Computed values

PdIr2O6 (space group P321) by HSE06 hybrid DFT -> theoretical bandgap 1.1 eV